DFT results

crystal & symmetry & functional & result \\
\hline
cubic Yb2Ti2O7 & Fd-3m, no. 227 & r²SCAN+D3 & cell volume V 996.2 Å³; number of formula units Z 8; volume per atom 11.32 Å³ \\
orthorhombic TiNbNi & Fmmm, no. 69 & r2SCAN & cell volume V 361.4 Å³; number of atoms in the cell 24 \\
orthorhombic YPd3Au4 & Immm, no. 71 & PBEsol & cell volume V (Z = 2) 270.1 Å³ \\
orthorhombic NiPd3 & Cmmm, no. 65 & r2SCAN & cell volume V 113.2 Å³; number of atoms in the cell 8 \\
monoclinic CdInBiTe & P2/m, no. 10 & r²SCAN+rVV10 & cell volume V 280.2 Å³; number of formula units Z 2; volume per atom 35.02 Å³ \\
orthorhombic Hf2CoNi & Amm2, no. 38 & r2SCAN & cell volume V (8 atoms) 126.7 Å³ \\
trigonal RbCdYCl6 & P312, no. 149 & PBEsol & cell volume V 289.0 Å³; number of formula units Z 1; volume per atom 32.11 Å³ \\
cubic ZnIn2S4 & - & PET-OMAD-S (machine-learned potential) & cell volume V 1185 Å³; number of formula units Z 8 \\